First-principles data

monoclinic As2O9Sr2V (010) (Cc, No. 9), outermost layer 2 O, subsurface Sr and As, from the bulk band edges / r2SCAN+U / surface ionization energy: 5.77 eV
K2SrCd2O4 (C2/m), (010) surface, 5.6 Å film / PBEsol / surface ionization energy: 3.90 eV
Na3SeF (Pm-3m), (110) surface / r2SCAN / surface ionization energy: 3.17 eV
tetragonal Ba4O15Sn5Sr (100) (P4/mmm, No. 123), outermost layer Ba4SrO5, subsurface Sn5O10, from the bulk band edges / r2SCAN / surface ionization energy: 4.10 eV
fresnoite-type O8Rb2V3 (100), outermost layer O, subsurface Rb, from the bulk band edges / HSE06 / surface ionization energy: 6.14 eV
švenekite (monocalcium arsenate), (010) surface plane / r2SCAN+rVV10 / surface ionization energy: 7.68 eV
orthorhombic AuBiCs2 (001) (Cmcm, No. 63) / r2SCAN / surface ionization energy: 1.49 eV
MnWO3 (R-3), (0001) surface, ending in Mn over 3 O, from the bulk band edges / r2SCAN+U / surface ionization energy: 3.58 eV